Compound  Symmetry  Functional  Remark  Total spin moment [μB/formula unit]
HgCdS₂  I4̄2d  r²SCAN+rVV10  -  0.00
CaBeTiPb₂  P4/nmm  DFT (r2SCAN)  another spin order may be lower  1.80
NiGaSnSiO₆  R3  r²SCAN+rVV10  another spin order may be lower  2.09
Ta₄FeNi  I422  DFT (r2SCAN)  -  0.00